Computed values

## Mg2SeTe (I-42d)
r²SCAN results
unit-cell volume: 475.4 Å³
number of formula units Z: 4

## zinc blende GaAs (F-43m, No. 216)
r²SCAN results
unit-cell volume (8 atoms): 182.2 Å³

## TaSiAs (P4/nmm)
r²SCAN results
unit-cell volume (Z = 2): 96.48 Å³

## HgAgCsSe2 (I-4m2, No. 119)
LAK results
unit-cell volume: 312.6 Å³
number of formula units Z: 2
volume per atom: 31.26 Å³

## InRhFeHf (P42/mmc, No. 131)
GGA-PBEsol results
unit-cell volume (Z = 2): 123.5 Å³

## chalcopyrite MgGeP2
LC-ωPBE+SOC results
unit-cell volume (16 atoms): 340.3 Å³
volume per atom: 21.27 Å³

## alpha-Al2O3
r²SCAN results
unit-cell volume (hexagonal axes): 255.0 Å³
number of formula units Z: 6

## TaV2N3 (R32)
HSE results
unit-cell volume (hexagonal axes): 165.1 Å³
number of formula units Z: 3

## WVSi4 (Cmmm, No. 65)
GGA-PBEsol results
unit-cell volume: 156.7 Å³
number of atoms in the cell: 12

## CoCaN (P42/mmc, No. 131)
r²SCAN results
unit-cell volume: 89.40 Å³
number of formula units Z: 2

## AlCu2IrSc4 (R-3m, No. 166)
r²SCAN results
unit-cell volume (hexagonal axes, Z = 3): 421.1 Å³
volume per atom: 17.55 Å³

## NiScGe (Pnma, No. 62)
r²SCAN results
unit-cell volume: 184.8 Å³
number of formula units Z: 4
volume per atom: 15.40 Å³